Sn(100)/Sc-terminated ScB2(0001) (aluminium diboride structure) interface by r2SCAN+rVV10 -> work of separation 2.57 J m-2, interfacial work of adhesion (bounded above by 2γ of the metal) 1.19 J m-2, contact angle 0 degrees, interfacial distance 2.51 Å
MgMn3CrO8 (space group C2/m) by r2SCAN+U -> calculated electronic band gap 0.49 eV
ZrNiP (space group P-6m2) by DFT-r2SCAN -> average Bader volume per Zr atom 13.3 Å^3, average Bader volume per Ni atom 13.5 Å^3, average Bader volume per P atom 17.4 Å^3
CoTiTeO6 (space group P-31c) by r2SCAN+U -> ∂E_g/∂p -22.4 meV/GPa, calculated bandgap volume deformation potential α_V 3.02 eV, calculated logarithmic volume derivative of the minimum direct bandgap 3.65 eV, d(log moment)/d(log volume) 0.02, bulk modulus −V(∂P/∂V) 135 GPa
In8P5As3 (space group P3m1), neutral As vacancy (site 2 of 3), 48-atom cell by DFT-HSE06 -> calculated HOMO-LUMO energy gap ΔE_HL 0.000 eV, maximum site-projected spin moment 0.075 μ_B
Ir (space group C2/m) by DFT-r2SCAN -> bulk modulus B_0 278 GPa; vs measured: Ir (cubic, Fm-3m): bulk modulus 370.37 GPa (298 K)
AlB2-type NbB2 (space group P6/mmm), -0.8% biaxial strain in the (10-10) plane by PBEsol+DMFT -> calculated electronic band gap 0.00 eV; vs measured: unstrained NbB2 (AlB2 type, P6/mmm): band gap 0 eV (a metal, no gap)
ZrV2CN2 (space group Imm2) by SOGGA -> volume per atom 9.8 Å³/atom
V15Ru (space group Pm-3m) by DFT-r2SCAN -> PDOS(E_F) of vanadium 3d orbitals per eV per atom of V 1.29, PDOS(E_F) of ruthenium 4d orbitals per eV per atom of Ru 0.30
Cu3Ag (space group P-1) by DFT-r2SCAN -> worst-axis ρ_0λ 8.66 ×10⁻¹⁶ Ω m²
MnNi14Ir (space group Amm2) by DFT-r2SCAN -> plasma frequency ω_p 4.29 eV, Fermi-surface rms average of v_F 2.70 ×10⁵ m/s, figure of merit ρ_0λ 9.41 ×10⁻¹⁶ Ω m², smallest principal plasma frequency 3.87 eV, maximum Drude plasma frequency 4.52 eV, best-axis ρλ 8.30 ×10⁻¹⁶ Ω m²
Cu2Sb2S5 (space group C2/m) by r2SCAN+rVV10 (remark: metallic, and in good metals electrons carry most of the heat) -> K/G 2.67, longitudinal speed of sound 3.55 km s⁻¹, v_t 1.77 km s⁻¹, mean sound speed 1.99 km s⁻¹, Debye temperature θ_D 213 K, κ_min 0.51 W/(m K)
NbVNi (space group Imma) by DFT-r2SCAN -> magnetic polarization J 0.22 T, spin polarisation at the Fermi level -1 %
BaPt2Cd4 (space group P4_2/mnm) by TM -> average DOS within approximately ±0.4 eV of the Fermi level 0.377 states/eV per atom
BaSrMgP2 (space group Cmc2_1) by r2SCAN+rVV10 -> Ba root mean square displacement (1D RMSD) at 0 K 0.041 Å, Sr root mean square displacement (1D RMSD) at 0 K 0.043 Å, Mg root mean square displacement (1D RMSD) at 0 K 0.058 Å, P root mean square displacement (1D RMSD) at 0 K 0.053 Å
olivine-type Mg2GeSe4 by DFT-r2SCAN -> Fröhlich polaron constant α of conduction electrons 0.995, electron polaron binding energy 35 meV, electron polaron mass 0.55 mₑ, hole Fröhlich parameter α_h 1.41, binding energy of the hole polaron 50 meV, polaron effective mass m_p* (holes) 1.2 mₑ
LuScVFe3 (space group R3m) by DFT-r2SCAN -> bulk modulus B_0 96 GPa
Ti6Ga2C (space group P4/mmm) by DFT-PBEsol -> rigidity modulus 81 GPa, Young's modulus of elasticity 205 GPa
CaIn2O4 (space group Cmcm) by r2SCANh -> calculated electronic band gap 3.18 eV; vs measured: CaIn2O4 (Pnma): band gap 3.2 eV (powder, approximate, RuO2-loaded photocatalyst)
Sc4TiPd5 (space group P4/mmm) by DFT-r2SCAN -> volume-specific absorption cross-section σ_abs/V of a small sphere in H₂O (400–700 nm) 30 μm²/μm³, volume-specific absorption cross-section σ_abs/V of a small sphere in H₂O (700–1350 nm) 5.8 μm²/μm³
LaGa2Al (space group Amm2) by DFT-r2SCAN -> rigidity modulus 44.7 GPa, Young's modulus of elasticity 110 GPa, Poisson's ratio ν 0.23, theoretical density 5.81 g/cm³, bulk modulus −V(∂P/∂V) 67.9 GPa, elastic anisotropy (universal index) 0.54
ordered Al0.5Ga0.5 (space group Cm) by vdW-DF3-opt2 -> volume per atom 22.4 Å³/atom
Fe3Rh2Pt (space group P4/mmm) by DFT-r2SCAN -> PDOS(E_F) of iron 3d orbitals per eV per atom of Fe 0.55, PDOS(E_F) of rhodium 4d orbitals per eV per atom of Rh 0.39, PDOS(E_F) of platinum 5d orbitals per eV per atom of Pt 0.18
PbSn3Te4 (space group Cmmm), electron transport by HSE06 + spin-orbit coupling -> thermoelectric power at 900 K and a carrier density of 1e+18 cm⁻³ 53 μV/K, thermoelectric power at 900 K and a carrier density of 1e+19 cm⁻³ -20 μV/K, thermoelectric power at 900 K and a carrier density of 1e+20 cm⁻³ -185 μV/K, thermoelectric power at 900 K and a carrier density of 1e+21 cm⁻³ -115 μV/K
Ta4BTe5 (space group C2/m) by DFT-r2SCAN -> volume-specific absorption cross-section σ_abs/V of a small sphere in H₂O (400–700 nm) 12 μm²/μm³, volume-specific absorption cross-section σ_abs/V of a small sphere in H₂O (700–1350 nm) 6.1 μm²/μm³
RuIn3(100) surface (space group P4_2/mnm), thickness t = 17.5 Å by vdW-DF3-opt2 (remark: doubtful: it includes the strain energy of another functional's geometry) -> surface formation energy 1.50 J m-2
K2Hf3OF12 (space group R-3m), calculated at 600 K by DFT-r2SCAN -> frequency at 50% cumulative lattice thermal conductivity for 100 nm grains 55 cm-1, frequency at 90% cumulative lattice thermal conductivity for 100 nm grains 171 cm-1
ordered RuI1.5Br1.5 (space group Pm) by r2SCAN+rVV10 -> CIELAB lightness L* 63, CIELAB a* -3, yellowness (b*) 2, C* 4
MgLaZnIn (space group F-43m) by MACE-MPA-0 (machine-learned potential) -> bulk modulus B_0 46 GPa
AmTa3O9 (space group P2_1/m) by DFT-r2SCAN -> largest spin magnetic moment in an atom-centered sphere 5.50 μ_B
Zr2CrPd9 (space group P4/mmm) by DFT-r2SCAN -> bulk modulus B_0 174 GPa
Ba on 6H-SiC(0001) by r2SCAN with HSE06 band edges (remark: this method failed its lab check) -> barrier height Φ_Bn 0.90 eV, barrier height Φ_Bp 2.01 eV